crystal & space group & case & functional & remark & result \\
\hline
Co4Rh & I4/m & -1% biaxial strain in the (001) plane & PBEsol+DMFT & - & Sommerfeld constant 63.95 mJ/(mol K²) \\
orthorhombic MnAu14Ge & Amm2 & - & r2SCAN meta-GGA & - & ΔE_hull 54 meV per atom; cohesive energy (E_coh) 3.45 eV per atom; D(E_F) 0.34 per eV per atom; γ_band 13.0 mJ/(mol K²); density 17.17 g/cc; energy of formation including the spin-orbit interaction -0.009 eV per atom \\
trigonal Mo2Al & P-3m1 & - & r2SCAN meta-GGA & - & ΔE_hull 91 meV per atom; cohesive energy (E_coh) 5.14 eV per atom; D(E_F) 0.47 per eV per atom; γ_band 3.30 mJ/(mol K²); density 7.91 g/cc \\
tetragonal LuCoSi & P4/nmm & - & PBEsol+DMFT & - & Sommerfeld constant 6.126 mJ/(mol K²) \\
hexagonal LaTiSbO6 & P6_322 & - & PBEsol, quasi-harmonic to first order, at constant pressure, with the electrons' part, if any & - & PBEsol specific heat at constant pressure at 300 K 173.7 J/(mol K) \\
a-FeBC (atomic ratio Fe:B:C = 62:29:9) & - & - & r2SCAN meta-GGA & a learned potential made the glass & phonon contribution to the entropy at 300 K 2.53 k_B per atom; zero-point energy per atom 60.8 meV per atom \\
orthorhombic SrScSi4 & Pbam & - & r2SCAN meta-GGA & - & ΔE_hull 103 meV per atom; cohesive energy (E_coh) 4.48 eV per atom; D(E_F) 0.41 per eV per atom; γ_band 5.88 mJ/(mol K²); density 3.35 g/cc \\
rhombohedral Ti2PdN & R-3m & - & PBEsol+DMFT & - & Sommerfeld constant 6.208 mJ/(mol K²) \\
tetragonal Rb8Au5Br & I-4 & - & r2SCAN meta-GGA & - & ΔE_hull 36 meV per atom; cohesive energy (E_coh) 2.23 eV per atom; D(E_F) 0.67 per eV per atom; γ_band 22.1 mJ/(mol K²); density 5.23 g/cc; energy of formation including the spin-orbit interaction -0.452 eV per atom \\
monoclinic NiPd2Se6 & C2/m & - & r2SCAN+rVV10 & - & ΔE_hull 41 meV per atom; cohesive energy (E_coh) 3.62 eV per atom; D(E_F) 0.27 per eV per atom; γ_band 5.76 mJ/(mol K²); density 6.56 g/cc \\
tetragonal SrGaAlS4 & P4/nbm & - & r2SCAN meta-GGA & - & isochoric molar heat capacity at 50 K 39.9 J/(mol K); isochoric molar heat capacity at 100 K 87.5 J/(mol K); isochoric molar heat capacity at 200 K 135.8 J/(mol K); isochoric molar heat capacity at 298 K 154.0 J/(mol K); isochoric molar heat capacity at 600 K 168.7 J/(mol K); isochoric molar heat capacity at 1000 K 172.2 J/(mol K) \\
tetragonal Ti2TaSi2 & P4/mbm & - & r2SCAN+DMFT at 600 K with a fixed double counting & - & share of the density of states projected onto magnetic ions at the poorer gap edge in dynamical mean-field theory (0 if there is no gap or a wide band sets it) 0.00 %; electronic heat capacity coefficient by DMFT 5.20 mJ/(mol K²) \\
cubic perovskite BaNbO3 & Pm-3m & - & PBEsol+DMFT & - & Sommerfeld constant 4.415 mJ/(mol K²) \\
orthorhombic VFeIrNi & Pmmm & -1% (001) biaxial strain & PBEsol+DMFT & - & Sommerfeld constant 14.216 mJ/(mol K²) \\
inverse perovskite Ti3InC & - & - & r2SCAN, harmonic & - & band-edge frequency ratio f_upper/f_lower of the first phononic bandgap calculated with r2SCAN (1 if no gap exists) 1.54; r2SCAN zero-point vibrational energy 52.1 meV per atom; lattice vibrational entropy (r2SCAN, T = 298 K) 121.5 J/(mol K) \\
triclinic Gd3BiO7 & P-1 & - & r2SCAN meta-GGA & - & isochoric molar heat capacity at 50 K 45 J/(mol K); isochoric molar heat capacity at 100 K 107 J/(mol K); isochoric molar heat capacity at 200 K 187 J/(mol K); isochoric molar heat capacity at 298 K 224 J/(mol K); isochoric molar heat capacity at 600 K 260 J/(mol K); isochoric molar heat capacity at 1000 K 268 J/(mol K) \\
tetragonal BaYZrPdAu & I4/mmm & - & PET-MAD, harmonic, at constant volume, on a structure that the potential relaxed and DFT didn't & - & lattice specific heat C_v at 298 K (harmonic phonons, ML potential) 122.5 J/(mol K) \\
orthorhombic Fe2Ni3Pd3 & Pmmm & - & r2SCAN meta-GGA & - & ΔE_hull 41 meV per atom; cohesive energy (E_coh) 4.55 eV per atom; D(E_F) 0.65 per eV per atom; γ_band 12.24 mJ/(mol K²); density 9.93 g/cc \\
orthorhombic RuCo6Ni2 & Immm & - & PBEsol+DMFT & - & Sommerfeld constant 123.39 mJ/(mol K²) \\
Au3GaSn & C2/m & - & r2SCAN meta-GGA & - & ΔE_hull 44 meV per atom; cohesive energy (E_coh) 3.37 eV per atom; D(E_F) 0.32 per eV per atom; γ_band 3.75 mJ/(mol K²); density 12.82 g/cc; energy of formation including the spin-orbit interaction -0.105 eV per atom \\
tetragonal La2Pd2PAsO2 & P4mm & - & PBEsol+DMFT & - & Sommerfeld constant 6.080 mJ/(mol K²) \\
cubic NbFeRu2 & Fm-3m & - & r2SCAN meta-GGA & - & ΔE_hull 0.0 meV per atom; cohesive energy (E_coh) 6.15 eV per atom; D(E_F) 0.28 per eV per atom; γ_band 2.64 mJ/(mol K²); density 10 g/cc \\
tetragonal Ag2CuInS4 & I-42m & - & PBEsol+DMFT & - & Sommerfeld constant 16.648 mJ/(mol K²) \\
hexagonal Ti3FeAl3Si2 & P-62m & - & r2SCAN meta-GGA & - & ΔE_hull 105 meV per atom; cohesive energy (E_coh) 4.80 eV per atom; D(E_F) 0.58 per eV per atom; γ_band 12.42 mJ/(mol K²); density 4.22 g/cc \\